Simulation summary

According to r2SCAN, SrS3O10 (No. 14) has a hydrostatic pressure coefficient of the energy gap of 73.4 meV/GPa, a calculated bandgap volume deformation potential α_V of -1.76 eV, a calculated rate of change of the minimum vertical gap with the natural logarithm of volume of -1.68 eV and an inverse volume compressibility of 24.0 GPa. According to rev-vdW-DF2, Hf3PtS2Se6 (No. 10) has a calculated E_g (direct) of 0.201 eV. At the r2SCAN level, BaLaCr2O8 (No. 5) shows a T_C of 51 K, a mean-field estimate of the ordering temperature of 69 K, a Curie–Weiss temperature of 69 K and a magnon bandwidth of 125 meV. At the r2SCAN level, the (101) surface of GdZnAsO (P4/nmm) (ending in As over ZnO) shows a local magnetic moment of the topmost Gd atoms of 6.84 Bohr magnetons. According to r2SCAN, YMnPt6 (No. 123) has a B_0 of 202 GPa. According to r2SCAN, CaPuTiO6 (No. 163) has an effective hole mass parallel to the ab plane of 13 mₑ and an effective hole mass along the crystallographic c axis of 44 mₑ. At the r2SCAN+rVV10 level, C7H13N5 (No. 2) shows an E_hull of 194 meV atom⁻¹, a crystal binding energy relative to isolated atoms of 4.39 eV/atom and a D_calc of 1.42 g/cm³. At the r2SCAN+U level, Li4Co3Sn3Sb2O16 (No. 8) shows an atomic volume of 11.2 Å³/atom. At the r2SCAN level, TeSO4 (No. 9) shows a frequency of the highest polar LO mode of 1086 cm-1. According to r2SCAN, BaSr3Ti4O12 (No. 123) has a ⟨V_Bader⟩(Ba) of 20.0 Å³, a ⟨V_Bader⟩(Sr) of 15.5 Å³, a ⟨V_Bader⟩(Ti) of 6.7 Å³ and a ⟨V_Bader⟩(O) of 12.4 Å³. According to r2SCAN+rVV10, barium tetrachloroaluminate (No. 13) has an enthalpy of formation of -2.19 eV/atom. According to LAK, neodymium tetraboride (No. 127) has a lattice parameter a of 7.265 Å and a c-axis length of 4.143 Å. Experimentally, NdB4 (P4/mbm) has a = 7.219, c = 4.102 Å (tetragonal). According to r2SCAN, without spin-orbit coupling, at 300 K, Mg11ZnP4N4 (No. 1) has an electron DOS mass of 0.33 mₑ and a hole density-of-states effective mass of 0.67 mₑ. According to r2SCAN, V2W (I4/mmm) has a density of states within about 0.2 eV of the Fermi energy of 1.157 states/eV per atom and a Fermi-surface average of v_F of 4.220 10⁵ m/s. At the r2SCAN level, IrPtZnAl (No. 99) shows an Al quadrupolar coupling constant C_Q (absolute value) of 0.770 MHz and an Al NQR frequency ν_NQR (highest line) of 0.231 MHz. According to r2SCAN+rVV10, Ba2PtBi6 (P-3m1) has a ρ × λ (worst axis) of 29.0 ×10⁻¹⁶ Ω m². At the r2SCAN+rVV10 level, YScSbTe (No. 160) shows a calculated band gap in the presence of spin-orbit coupling of 0.00 eV. According to r2SCAN, Na2AuZn3 (No. 166) has a Zn quadrupolar coupling constant C_Q (absolute value) of 11.8 MHz and a Zn NQR frequency ν_NQR (highest line) of 3.45 MHz. According to r2SCAN, Sr3RhCu3 (No. 12) has a D(E_F) of 0.39 per eV per atom. At the PET-OMat-S (machine-learned potential) level, Ti3Sn5 (No. 47) shows an arithmetic mean of the Voigt and Reuss shear moduli of 36.77 GPa, a Young's modulus (Voigt–Reuss–Hill average) of 95.90 GPa, a polycrystalline Poisson's ratio ν (Hill average) of 0.304, a polycrystalline longitudinal sound velocity of 4.294 km/s, an isotropic aggregate V_S of 2.278 km/s and a Θ_D (elastic) of 272.2 K. At the r2SCAN+rVV10 level, Co3NCl2I (No. 6) shows a lowest optical phonon frequency at Γ (imaginary shown as negative) of 74.38 cm-1. At the r2SCAN + spin-orbit coupling level, holes in Hf7TiO16 (P-1) shows a Seebeck coefficient at 600 K and a carrier concentration of 1e+18 cm⁻³ of 743 μV K⁻¹, a Seebeck coefficient at 600 K and a carrier concentration of 1e+19 cm⁻³ of 544 μV K⁻¹, a Seebeck coefficient at 600 K and a carrier concentration of 1e+20 cm⁻³ of 346 μV K⁻¹ and a Seebeck coefficient at 600 K and a carrier concentration of 1e+21 cm⁻³ of 147 μV K⁻¹. At the r2SCAN level, Pt9In2Al (No. 123) shows an Al quadrupolar coupling constant C_Q (absolute value) of 1.43 MHz and an Al NQR frequency ν_NQR (highest line) of 0.428 MHz. At the r2SCAN level, the (010) surface of Zn3W2TeO12 (P2/c) shows a surface energy per unit area of 0.56 J/m². According to HSE06, Ge on Al's site next to Ge on Al's site in wurtzite AlN (P63mc) (remark: the host may rearrange around Ge_Al–Ge_Al(-2)) has a complex binding energy (positive if bound) for Fermi level at the conduction band minimum of 0.09 eV. According to r2SCAN, BaCa2Ag2 (No. 139) has a real permittivity ε′ at 633 nm of -10 and an ε″(633 nm) of 6.0. At the r2SCAN level, Rh4PdIn5 (No. 123) shows a modulus of rigidity of 51.1 GPa, a modulus of elasticity of 139 GPa, a transverse contraction ratio of 0.36, a D_calc of 10.9 g/cm³, an inverse volume compressibility of 163 GPa and an A^U of 2.2. At the PBEsol level, MnFe2Co8Ni (No. 35) (remark: doubtful) shows an enthalpy of formation of 0.02 eV/atom. At the r2SCAN level, NaInTe2 (I4/mcm) shows an electronic contribution to the dielectric constant of 8.19. At the r2SCAN level, ScZrPt6 (No. 123) (remark: metallic, and in good metals electrons carry most of the heat) shows a bulk-to-shear modulus ratio of 2.24, a speed of longitudinal sound waves of 4.65 km/s, a transverse acoustic velocity of 2.46 km/s, an average acoustic velocity of 2.75 km/s, a Debye temperature (Θ_D) of 325 K and a minimum phonon thermal conductivity of 0.84 W/mK. At the r2SCAN level, Cs2SrPbBi2 (No. 115) shows an atomic volume of 47.8 Å³/atom. At the r2SCAN level, Nb8N (No. 136) shows an atomic volume of 16.7 Å³/atom.